## Mn₂RuSn(001) surface (I4̄m2), MnRu termination above MnSn
r²SCAN results
vacuum work function: 4.28 eV

## Zr₂NiPt (Amm2)
r²SCAN results
unscreened free-electron (Drude) plasma energy: 3.78 eV
lowest bare plasma energy over all polarisations: 3.36 eV
lowest plasmon energy: 14.37 eV
solar absorptance of an opaque sample: 42 %
daylight transmittance of a 10 nm film: 24 %
width of the photon-energy range with hyperbolic dispersion: 0.00 eV

## Eu₂NI (R3̄m)
r²SCAN+rVV10 results
theoretical energy band gap: 0.00 eV

## CaPd₂Al₂ (I4/mmm)
r²SCAN results
4d-projected electron count per Pd site in the occupied bands: 9.4
occupied Pd 4d band center relative to the Fermi level: -3.80 eV
3p-projected electron count per Al site in the occupied bands: 2.3
occupied Al 3p band center relative to the Fermi level: -2.87 eV

## LuAgO (P4/nmm)
HSE06 results
lowest ω_opt(Γ) (< 0 if imaginary): 38.05 1/cm

## V₄CrMn₅ (P4/mmm)
r²SCAN results
cell volume per atom: 13.5 Å3/atom

## CoIrSi (P4/nmm)
r²SCAN results
unscreened free-electron (Drude) plasma energy: 3.25 eV
lowest bare plasma energy over all polarisations: 3.01 eV
lowest plasmon energy: 23.54 eV
solar absorptance of an opaque sample: 47 %
daylight transmittance of a 10 nm film: 20 %
width of the photon-energy range with hyperbolic dispersion: 0.00 eV

## P-3m1 SnS2(0001) on R-3m Bi2Te2Se(0001)
r²SCAN+rVV10 results
work per unit area to separate the interface into two free surfaces: 0.219 J m-2
closest atomic contact across the interface: 3.58 angstrom
interface dipole potential step ΔV: 0.171 eV